Computed values

Co8NiPt2 (Cm, #8) | PBEsol | unit cell volume 250.3 Å³ | number of atoms in the cell 22
AlV2O4 (P2/m, #10) | r2SCAN | volume of the conventional unit cell 67.69 Å³ | number of atoms in the cell 7
Hf5Ga2Bi (I4/mcm, #140) | r2SCAN | conventional cell volume (32 atoms) 652.5 Å³
cubic Laves phase YCo2 (Fd-3m) | r2SCAN | unit cell volume (24 atoms) 369.1 Å³
ZrMoO5 (Pm, #6) | PET-MAD-S 1.6 (machine-learned potential) | unit cell volume (Z = 1) 95.24 Å³
Ca2WO2N2 (Imma, #74) | r2SCAN | conventional cell volume (Z = 4) 394.0 Å³
Cs4P3Cl3 (Cm, #8) | PBEsol | unit cell volume 771.0 Å³ | number of atoms in the cell 20
NaCr2OF5 (Pmc2_1, #26) | r2SCAN+U | unit-cell volume (Z = 2) 211.7 Å³ | volume per atom 11.76 Å³
Mn2Pd5Sn (Pbam, #55) | r2SCAN | unit-cell volume (Z = 2) 249.3 Å³
MgZr4S8 (C2/m, #12) | r2SCAN | conventional cell volume 569.9 Å³ | number of atoms in the cell 26
Li5AsO (C2/m, #12) | r2SCAN+rVV10 | cell volume 340.8 Å³ | number of atoms in the cell 28
CaGa2 (P6_3/mmc, #194) | optB86b-vdW | unit-cell volume (Z = 2) 125.3 Å³
IrNiSi2 (Pmn21) | PET-OMAD-S (machine-learned potential) | volume of the conventional unit cell (8 atoms) 105.0 Å³ | volume per atom 13.13 Å³
BaCu2InSn (I-4m2, #119) | r2SCAN | cell volume 236.0 Å³ | number of atoms in the cell 10
Ba2Mn2Sb2O (P6_3/mmc, #194) | r2SCAN | unit cell volume 386.4 Å³ | number of formula units Z 2
Ta3Mo5 (Pmmm, #47) | MACE-MPA-0 (machine-learned potential) | unit cell volume 132.5 Å³ | number of formula units Z 1